Simulation summary

Cd3Sb5O14 in #166 by DFT-r2SCAN -> net moment 0.00 μB/atom
Zn2Ir5GeB2 in #47 by DFT-r2SCAN -> net moment 0.00 μB/atom
Mg7Si3Te in R3m by DFT-r2SCAN -> net moment 0.00 μB/atom
PaOsPO in P4/nmm by DFT-r2SCAN -> net moment 0.00 μB/atom
CrMn4S5 in #20 by r2SCAN+rVV10 -> net moment 0.00 μB/atom
PbLi2F6 in #136 by r2SCAN+rVV10 -> net moment 0.00 μB/atom
ThScIn6 in Fm-3m by r2SCAN+rVV10 -> net moment 0.00 μB/atom
HfGeS3 in #11 by HSE06+D3 -> net moment 0.00 μB/atom
U2O5 in #12 by r2SCAN+U -> net moment 0.00 μB/atom
Co2CaB2 in #70 by DFT-PBE -> net moment 0.00 μB/atom
Sr2(BH4)3F in Cmcm by DFT-r2SCAN -> net moment 0.00 μB/atom
Y2PI2 in #166 by rev-vdW-DF2 -> net moment 0.00 μB/atom
Mg2Cu3SbO6 in #12 by DFT-r2SCAN -> net moment 0.00 μB/atom
IrW2B6 in #63 by DFT-r2SCAN -> net moment 0.00 μB/atom
BaLi2Te2 in #164 by DFT-r2SCAN -> net moment 0.00 μB/atom
TiCa2SiO6 in #14 by DFT-HSE06 -> net moment 0.00 μB/atom
BiF4 in #63 by r2SCAN+rVV10 -> net moment 0.00 μB/atom
Fe8ZnC in C2/m by DFT-r2SCAN -> net moment 1.98 μB/atom
CaTe3 in #229 by DFT-r2SCAN -> net moment 0.00 μB/atom
orthorhombic Ag2SO4 in Fddd by r2SCAN+D4 -> net moment 0.00 μB/atom
BaZn2Al2 in I4/mmm by r2SCAN+rVV10 -> net moment 0.00 μB/atom
Cr3Fe2O12 in #155 by r2SCAN+U -> net moment 0.00 μB/atom
SrZn4Al in Cmmm by DFT-PBEsol -> net moment 0.00 μB/atom
TiLi3SbO6 in #5 by DFT-r2SCAN -> net moment 0.00 μB/atom